Q: What does r²SCAN give for interstitial C (C(i)) in Cu13Ge2 (space group P-1)?
A: The interstitial carbon binding energy is -2.54 eV, the relaxation volume of one C interstitial is 9.1 Å^3 and the total magnetic moment of the cell with one extra C atom relative to the pristine cell is 0.00 Bohr magnetons.

Task: estimate the r²SCAN result for Sm2RuGe2 (space group C2/m).
Answer: reflectance at 450 nm 44 %, reflectance at 550 nm 44 %, reflectance at 633 nm 45 % and reflectance at 650 nm 46 %

Q: What does r²SCAN give for Au4SnSb (space group F-43m)?
A: The reflectance at 450 nm is 67 %, the reflectance at 550 nm is 52 %, the reflectance at 633 nm is 49 % and the reflectance at 650 nm is 50 %.

Q: What does r²SCAN+rVV10 give for Cs3ZnCl5 (space group I4/mcm)?
A: The specific heat at constant volume at 298 K is 0.338 J/(g K).

Q: What does r²SCAN give for LiAcNbN3 (space group C2/c)?
A: The hole eff. mass (7° from [10−1]) is 0.71 mₑ, the hole eff. mass (6° from [101]) is 1.4 mₑ and the hole effective mass along b is 1.8 mₑ.

Q: What does r²SCAN+rVV10 give for Cu2WSe4 (space group P-42m)?
A: The me* in the ab plane is 1.2 mₑ and the electron mass parallel to the c-axis is 0.67 mₑ.

Q: What does r²SCAN give for Y2HfAs3 (space group I4/mmm)?
A: The interband ε2 at 3 eV is 11 and the interband ε2 at 5 eV is 9.6.

Q: What does r²SCAN give for BaScSi (space group P4/nmm)?
A: The Ba 5d partial density of states at the Fermi level per eV per Ba atom is 0.53, the Sc 3d partial density of states at the Fermi level per eV per Sc atom is 0.57 and the Si 3p partial density of states at the Fermi level per eV per Si atom is 0.058.

Task: estimate the r²SCAN result for Y2PdPt5 (space group Pbam).
Answer: formation energy from the elements -1.03 eV/atom

Q: What does r²SCAN shifted to the HSE06 gap give for LaRhF7 (space group P2_1/c)?
A: The refractive index at 589 nm at 28° to the c axis is 1.67, the refractive index n along [010] at λ = 589 nm is 1.72 and the RI at 589 nm (vibration direction 57° from a) is 1.82.

Q: What does HISS+SOC give for BaGa2Si2 (space group P-3m1) (at the lattice parameters of BaAl2Si2)?
A: The calculated E_gap is 0.00 eV.

Task: estimate the r²SCAN+rVV10 result for Rb2PbSeS2 (space group P-1).
Answer: Rb 4p electron count per atom (filled states) 6.0, VBM-referenced center of mass of the occupied Rb 4p partial DOS -9.90 eV, Pb 6s electron count per atom (filled states) 1.4, VBM-referenced center of mass of the occupied Pb 6s partial DOS -8.32 eV, Pb 6p electron count per atom (filled states) 1.9 and Se 4p electron count per atom (filled states) 4.9

Q: What does HSE06 give for SrAsF5 (space group Pbcm)?
A: The calculated minimum direct energy gap is 6.90 eV and the calculated band gap in the presence of spin-orbit coupling is 6.83 eV.

Q: What does r²SCAN give for Sc6SiAs2S3 (space group C2/m)?
A: The reflectance at 450 nm is 34 %, the reflectance at 550 nm is 36 %, the reflectance at 633 nm is 36 % and the reflectance at 650 nm is 36 %.

Task: estimate the r²SCAN+U result for YMnGaO5 (space group Pbam).
Answer: Y rms displacement from equilibrium along a, ⟨u_a²⟩^(1/2), at 298 K 0.062 Å, square root of the b-axis mean-square displacement of Y at 298 K 0.056 Å, rms thermal displacement of Y atoms parallel to c at 298 K 0.062 Å, Mn rms displacement from equilibrium along a, ⟨u_a²⟩^(1/2), at 298 K 0.057 Å, square root of the b-axis mean-square displacement of Mn at 298 K 0.052 Å and rms thermal displacement of Mn atoms parallel to c at 298 K 0.049 Å

Task: estimate the r²SCAN result for Al3NPAs (space group P3m1).
Answer: lowest optical phonon frequency at Γ (imaginary shown as negative) 86.34 cm⁻¹

Task: estimate the r²SCAN, Reuss's bound at 300 K result for GaAsO4 (space group Cmmm).
Answer: r2SCAN Reuss-averaged bulk modulus at 300 K 185.4 GPa

Task: estimate the r²SCAN+rVV10 result for a neutral vacant Y site (VY) in spinel Y2ZnSe4 (yttrium chemical potential at its upper limit).
Answer: formation energy before geometry optimization 9.10 eV and variation of the total magnetic moment 1 Bohr magnetons

Q: What does r²SCAN+rVV10 with HSE06 band edges give for the Zn (0001)/Y3GaO6 (110) contact (remark: this method failed a lab check: a barrier's change between two metals on one substrate)?
A: The Schottky barrier height for electrons is 2.00 eV and the Schottky barrier height for holes is 3.43 eV.

Task: estimate the r²SCAN+U result for LiAg3Mn2O6 (space group C2/m).
Answer: formation energy from the elements -1.40 eV/atom

Task: estimate the r²SCAN result for Sr3Al11 (space group Immm).
Answer: Sr 4d partial density of states at the Fermi level per eV per Sr atom 0.42 and Al 3p partial density of states at the Fermi level per eV per Al atom 0.27

Task: estimate the r²SCAN+U result for GaGeSbO6 (space group P4_2nm).
Answer: total magnetic moment per atom 0.00 μ_B/atom

Task: estimate the r²SCAN result for CeZr4S8 (space group R-3m).
Answer: distance between the nearest zirconium and sulfur atoms 2.56 Å and distance between the nearest cerium and sulfur atoms 2.80 Å

Q: What does r²SCAN give for EuRuSi2 (space group P2_1/m)?
A: The largest atomic magnetic moment is 6.67 Bohr magnetons, the magnetisation μ0M is 0.00 T, the modulus of the electron spin polarization P(EF) is 0.00 % and the ferromagnetic stabilization energy relative to the lowest competing magnetic order is -22 meV per magnetic atom.

Q: What does r²SCAN give for amorphous Si61Ti30Nb9 oxide (remark: a learned potential made the glass)?
A: The static relative permittivity is 7.022.

Q: What does r²SCAN+rVV10 give for La6GeP2Se3 (space group C2/m)?
A: The average Bader volume of La is 23.1 Å^3, the average Bader volume of Ge is 35.2 Å^3, the average Bader volume of P is 32.8 Å^3 and the average Bader volume of Se is 34.0 Å^3.

Q: What does r²SCAN with HSE06 band edges give for La on the Ca site (LaCa) in LiCa7Ge3H3 (space group Pnma) (8d: 0.09, 0.11, 0.94)?
A: The no. of unpaired electrons for defect charge +1 is 0.00 and the no. of unpaired electrons for defect charge 0 is 1.

Task: estimate the r²SCAN+rVV10 shifted to the HSE06 gap result for C16H30Al2N2O2 (space group P-1).
Answer: direct absorption edge (α = 1 μm⁻¹) 3.66 eV, calculated excess of the optical onset over the energy gap 0.05 eV, direct absorption edge (α = 10 μm⁻¹) 3.76 eV, direct absorption coefficient at 589 nm 0.00 per μm and photovoltaic efficiency limit of a 0.5 μm film from direct optical transitions 0.7 %

Task: estimate the r²SCAN with HSE06 band edges result for Dy on the Bi site (DyBi) in BiSnSbO6 (space group P-31c) (Δμ at the growth limit of lowest defect ΔHf).
Answer: E_form (EF at midgap) 0.17 eV

Q: What does r²SCAN give for Bi2Ti4O11 (space group C2/m) (+2% biaxial strain in the (001) plane) (remark: without LO-TO splitting)?
A: The ω_max(Γ) is 888 cm⁻¹.

Q: What does r²SCAN+U+rVV10 shifted to the HSE06 gap give for MnF3·3H2O (space group P2_1/c)?
A: The direct absorption edge (α = 1 μm⁻¹) is 3.42 eV, the calculated excess of the optical onset over the energy gap is 0.00 eV, the direct absorption edge (α = 10 μm⁻¹) is 6.83 eV, the direct absorption coefficient at 589 nm is 0.00 per μm and the photovoltaic efficiency limit of a 0.5 μm film from direct optical transitions is 0.8 %.

Q: What does HSE06 give for BiCrOsO6 (space group P-31c)?
A: The calculated E_gap is 0.00 eV.